Simulation summary

HSE06 hybrid DFT predicts that Ga3Al2P3S3 in No. 25 has a clamped-ion dielectric permittivity ε(∞) of 6.33, a refractive index (RI) of 2.52, a birefringence magnitude of 0.109, a sub-bandgap reflectance of 0.186 and an optical polarizability of 35.6 Å³ per formula unit.
HSE06 hybrid DFT gives RbPt2Se3 in No. 166 a clamped-ion dielectric permittivity ε(∞) of 7.86, a refractive index (RI) of 2.80, a birefringence magnitude of 1.084, a sub-bandgap reflectance of 0.225 and an optical polarizability of 26.1 Å³ per formula unit.
r2SCAN meta-GGA predicts that HgCdO2 in C2/m has a clamped-ion dielectric permittivity ε(∞) of 5.13, an ionic part of the relative permittivity of 3.52, a refractive index (RI) of 2.27, a birefringence magnitude of 0.362, a sub-bandgap reflectance of 0.150 and an optical polarizability of 8.97 Å³ per formula unit.
HSE06 hybrid DFT predicts that Cr2VS4 in No. 12 has a clamped-ion dielectric permittivity ε(∞) of 8.89, a refractive index (RI) of 2.98, a birefringence magnitude of 0.132, a sub-bandgap reflectance of 0.248 and an optical polarizability of 20.3 Å³ per formula unit.
r2SCAN meta-GGA gives BaSr3Ti4O12 in No. 123 (remark: has imaginary modes) a clamped-ion dielectric permittivity ε(∞) of 5.74, a refractive index (RI) of 2.40, a birefringence magnitude of 0.002, a sub-bandgap reflectance of 0.169, an optical polarizability of 35.5 Å³ per formula unit and a wavenumber of the highest-lying longitudinal polar phonon of 779 cm⁻¹.
r2SCAN meta-GGA gives Zn2GeSiAs4 in No. 82 a clamped-ion dielectric permittivity ε(∞) of 12.1, an ionic part of the relative permittivity of 1.63, a refractive index (RI) of 3.48, a birefringence magnitude of 0.043, a sub-bandgap reflectance of 0.307 and an optical polarizability of 33.1 Å³ per formula unit.
r2SCAN and HSE06 predicts that ZnRuSbO6 in P42nm has a clamped-ion dielectric permittivity ε(∞) of 6.11, an ionic part of the relative permittivity of 14.3, a refractive index (RI) of 2.47, a birefringence magnitude of 0.202, a sub-bandgap reflectance of 0.180 and an optical polarizability of 14.9 Å³ per formula unit.
r2SCAN+U gives delafossite CuCoO2 a clamped-ion dielectric permittivity ε(∞) of 9.12, an ionic part of the relative permittivity of 1.58, a refractive index (RI) of 3.02, a birefringence magnitude of 0.309, a sub-bandgap reflectance of 0.253 and an optical polarizability of 6.84 Å³ per formula unit.